1. PTeS3 (No. 14): r2SCAN+rVV10 elastic tensor component C11 19.7 GPa, elastic tensor component C12 5.0 GPa, elastic tensor component C13 9.6 GPa, elastic tensor component C22 22.7 GPa, elastic tensor component C23 15.4 GPa, elastic tensor component C33 30.9 GPa
2. WCuAl2 (No. 65): r2SCAN elastic tensor component C11 292 GPa, elastic tensor component C12 157 GPa, elastic tensor component C13 51.2 GPa, elastic tensor component C22 186 GPa, elastic tensor component C23 139 GPa, elastic tensor component C33 366 GPa
3. IrPd3Ge4 (No. 6): r2SCAN elastic tensor component C44 74.1 GPa, elastic tensor component C55 90.2 GPa, elastic tensor component C66 79.0 GPa, elastic tensor component C15 2.2 GPa, elastic tensor component C25 0.0 GPa, elastic tensor component C35 0.5 GPa
4. Y2ScMg3 (No. 123): r2SCAN elastic tensor component C11 61.2 GPa, elastic tensor component C12 38.3 GPa, elastic tensor component C13 39.3 GPa, elastic tensor component C33 63.6 GPa, elastic tensor component C44 47.9 GPa, elastic tensor component C66 49.7 GPa
5. TaNb2Se4S2 (Cm): r2SCAN+rVV10 elastic tensor component C44 9.4 GPa, elastic tensor component C55 9.4 GPa, elastic tensor component C66 58.5 GPa, elastic tensor component C15 -0.7 GPa, elastic tensor component C25 0.7 GPa, elastic tensor component C35 -0.1 GPa
6. MgZnAl (Pnma): r2SCAN elastic tensor component C44 49.5 GPa, elastic tensor component C55 20.4 GPa, elastic tensor component C66 29.7 GPa
7. W2Co3P (P63/mmc): r2SCAN elastic tensor component C11 581 GPa, elastic tensor component C12 174 GPa, elastic tensor component C13 182 GPa, elastic tensor component C33 669 GPa, elastic tensor component C44 145 GPa
8. Gd2Co2Al (Immm): r2SCAN elastic tensor component C44 24.3 GPa, elastic tensor component C55 35.0 GPa, elastic tensor component C66 39.1 GPa
9. TmRhSn (No. 189): r2SCAN elastic tensor component C11 194 GPa, elastic tensor component C12 87.6 GPa, elastic tensor component C13 100 GPa, elastic tensor component C33 140 GPa, elastic tensor component C44 58.9 GPa
10. ZrTiRh6 (No. 194): r2SCAN elastic tensor component C11 406 GPa, elastic tensor component C12 161 GPa, elastic tensor component C13 143 GPa, elastic tensor component C33 437 GPa, elastic tensor component C44 86.5 GPa
11. ScIr2Zn (No. 123): r2SCAN elastic tensor component C11 293 GPa, elastic tensor component C12 155 GPa, elastic tensor component C13 148 GPa, elastic tensor component C33 323 GPa, elastic tensor component C44 98.6 GPa, elastic tensor component C66 120 GPa
12. ScVCo2Sb2 (No. 31): r2SCAN elastic tensor component C11 242 GPa, elastic tensor component C12 99.1 GPa, elastic tensor component C13 74.8 GPa, elastic tensor component C22 234 GPa, elastic tensor component C23 76.8 GPa, elastic tensor component C33 264 GPa
13. Sr5Mo2N7 (P-1): r2SCAN elastic tensor component C24 -5.4 GPa, elastic tensor component C25 13.6 GPa, elastic tensor component C26 -12.4 GPa, elastic tensor component C34 5.8 GPa, elastic tensor component C35 9.1 GPa, elastic tensor component C36 -1.3 GPa
14. Ca3Ag3Au2 (P-62m): r2SCAN elastic tensor component C11 89.8 GPa, elastic tensor component C12 41.6 GPa, elastic tensor component C13 44.0 GPa, elastic tensor component C33 68.2 GPa, elastic tensor component C44 28.4 GPa
15. SnBrCl (Pnma): r2SCAN+rVV10 elastic tensor component C44 16.3 GPa, elastic tensor component C55 12.7 GPa, elastic tensor component C66 10.2 GPa
16. BaGa2O3S (No. 44): r2SCAN elastic tensor component C44 35.5 GPa, elastic tensor component C55 39.3 GPa, elastic tensor component C66 25.4 GPa
17. ScAg2Al (No. 194): r2SCAN elastic tensor component C11 172 GPa, elastic tensor component C12 79.8 GPa, elastic tensor component C13 54.6 GPa, elastic tensor component C33 177 GPa, elastic tensor component C44 39.9 GPa
18. SrIrAl4 (No. 51): r2SCAN elastic tensor component C11 131 GPa, elastic tensor component C12 68.3 GPa, elastic tensor component C13 31.4 GPa, elastic tensor component C22 154 GPa, elastic tensor component C23 41.1 GPa, elastic tensor component C33 94.8 GPa
19. CmSCl (No. 14): r2SCAN+rVV10 elastic tensor component C44 25.8 GPa, elastic tensor component C55 17.9 GPa, elastic tensor component C66 32.1 GPa, elastic tensor component C15 12.7 GPa, elastic tensor component C25 -3.8 GPa, elastic tensor component C35 2.3 GPa
20. CaV2F12 (No. 2): r2SCAN+rVV10 elastic tensor component C24 1.5 GPa, elastic tensor component C25 2.1 GPa, elastic tensor component C26 2.1 GPa, elastic tensor component C34 1.2 GPa, elastic tensor component C35 -4.5 GPa, elastic tensor component C36 4.1 GPa
21. BaAs (No. 71): r2SCAN+rVV10 elastic tensor component C44 20.5 GPa, elastic tensor component C55 4.9 GPa, elastic tensor component C66 6.6 GPa
22. Ba2PbB6O12 (No. 167): r2SCAN elastic tensor component C11 134 GPa, elastic tensor component C12 61.0 GPa, elastic tensor component C13 28.1 GPa, elastic tensor component C33 44.9 GPa, elastic tensor component C44 6.7 GPa, elastic tensor component C14 4.4 GPa
23. MnRhVSe4 (No. 1): r2SCAN elastic tensor component C11 128 GPa, elastic tensor component C12 44.3 GPa, elastic tensor component C13 40.2 GPa, elastic tensor component C22 126 GPa, elastic tensor component C23 41.7 GPa, elastic tensor component C33 82.1 GPa
24. WRu2Zn (No. 123): r2SCAN elastic tensor component C11 338 GPa, elastic tensor component C12 250 GPa, elastic tensor component C13 184 GPa, elastic tensor component C33 345 GPa, elastic tensor component C44 118 GPa, elastic tensor component C66 159 GPa
25. YMg4Ga2 (No. 65): r2SCAN elastic tensor component C44 35.9 GPa, elastic tensor component C55 48.4 GPa, elastic tensor component C66 36.0 GPa
26. LaW2Si2C (No. 123): r2SCAN elastic tensor component C11 435 GPa, elastic tensor component C12 88.9 GPa, elastic tensor component C13 86.6 GPa, elastic tensor component C33 307 GPa, elastic tensor component C44 102 GPa, elastic tensor component C66 114 GPa
27. CaCoF4 (No. 88): r2SCAN+U (remark: elastically unstable) elastic tensor component C16 41.8 GPa
28. BaDy2S4 (No. 62): r2SCAN+rVV10 elastic tensor component C44 43.3 GPa, elastic tensor component C55 30.1 GPa, elastic tensor component C66 36.8 GPa
29. CaCuAg2Al2 (Cmmm): r2SCAN elastic tensor component C11 135 GPa, elastic tensor component C12 46.9 GPa, elastic tensor component C13 48.6 GPa, elastic tensor component C22 142 GPa, elastic tensor component C23 58.8 GPa, elastic tensor component C33 171 GPa
30. TiTe2 (No. 166): r2SCAN+rVV10 (remark: elastically unstable) elastic tensor component C11 71.0 GPa, elastic tensor component C12 17.7 GPa, elastic tensor component C13 8.0 GPa, elastic tensor component C33 27.9 GPa, elastic tensor component C44 -6.2 GPa, elastic tensor component C14 1.1 GPa
31. Sc3Pd2Al4 (C2/m): r2SCAN elastic tensor component C11 194 GPa, elastic tensor component C12 58.8 GPa, elastic tensor component C13 62.2 GPa, elastic tensor component C22 211 GPa, elastic tensor component C23 86.7 GPa, elastic tensor component C33 140 GPa
32. UB2C (R-3m): r2SCAN elastic tensor component C11 456 GPa, elastic tensor component C12 71.8 GPa, elastic tensor component C13 68.5 GPa, elastic tensor component C33 308 GPa, elastic tensor component C44 108 GPa, elastic tensor component C14 2.9 GPa